formula	symmetry	case	method	adsorption energy E_ads of H at the r2SCAN level [eV]
CaY3	P-6m2	(0001) surface	r2SCAN	-1.08
Cu3Cd2Ga	P63/mmc	-	r2SCAN	-0.27